## tetragonal TiTa2Mo (P4/mmm, No. 123)
r2SCAN results
reflectance at 450 nm: 50 %
reflectance at 550 nm: 49 %
reflectance at 633 nm: 56 %
reflectance at 650 nm: 56 %

## orthorhombic Y2GaAs (Cmcm, No. 63)
r2SCAN results
reflectance at 450 nm: 40 %
reflectance at 550 nm: 39 %
reflectance at 633 nm: 40 %
reflectance at 650 nm: 40 %

## rhombohedral Ca2Pd3Bi (R-3m, No. 166)
r2SCAN results
reflectance at 450 nm: 53 %
reflectance at 550 nm: 59 %
reflectance at 633 nm: 62 %
reflectance at 650 nm: 62 %

## tetragonal Ta2VB2 (P4/mbm, No. 127)
r2SCAN results
reflectance at 450 nm: 48 %
reflectance at 550 nm: 52 %
reflectance at 633 nm: 53 %
reflectance at 650 nm: 53 %